DFT (r2SCAN) run on Mg6AuIn (P-6m2, No. 187) finished: mean Bader charge (Mg) = 1.32 e, mean Bader charge (Au) = -4.20 e, mean Bader charge (In) = -3.71 e
DFT (r2SCAN) run on Ba3HfNb4O15 (P4bm, No. 100) finished: mean Bader charge (Ba) = 1.64 e, mean Bader charge (Hf) = 2.73 e, mean Bader charge (Nb) = 2.87 e, mean Bader charge (O) = -1.27 e
DFT (r2SCAN) run on CrMnInC (P-3m1, No. 164) finished: mean Bader charge (Cr) = 1.04 e, mean Bader charge (Mn) = 0.83 e, mean Bader charge (In) = -0.33 e, mean Bader charge (C) = -1.54 e
r2SCAN+rVV10 run on Ca2LaN (P4/nmm, No. 129) finished: mean Bader charge (N) = -1.88 e